Calculated properties

- zavaritskite (BiOF) (P4/nmm, tetragonal): DFT-r2SCAN E(VB) − E(VB−1) 0.00 eV
- Rb3P2Br9 (P-3m1, trigonal): r2SCAN+rVV10 E(VB) − E(VB−1) 0.87 eV
- K2NaAlSb2 (Ibam, orthorhombic): r2SCAN+rVV10 E(VB) − E(VB−1) 0.04 eV
- CsCaAsO4 (P21/m, monoclinic): DFT-r2SCAN E(VB) − E(VB−1) 0.08 eV
- Sc(NH3)2Br3 (P-1, triclinic): r2SCAN+rVV10 E(VB) − E(VB−1) 0.01 eV
- Cs3SbCl2F6 (C2/m, monoclinic): DFT-r2SCAN E(VB) − E(VB−1) 0.00 eV
- LiBH4 (Pnma, orthorhombic): DFT-r2SCAN E(VB) − E(VB−1) 0.06 eV
- FrK2Br3 (P-3m1, trigonal): r2SCAN+rVV10 E(VB) − E(VB−1) 0.00 eV
- Ga2P3O9F3 (P63/m, hexagonal): DFT-r2SCAN E(VB) − E(VB−1) 0.00 eV
- BaZnZr2N4 (Cmcm, orthorhombic): DFT-r2SCAN E(VB) − E(VB−1) 0.00 eV
- Cs5AgSb2 (R-3m): r2SCAN+rVV10 E(VB) − E(VB−1) 0.23 eV
- C5H6N2O2S (P-1, triclinic): r2SCAN+rVV10 E(VB) − E(VB−1) 0.02 eV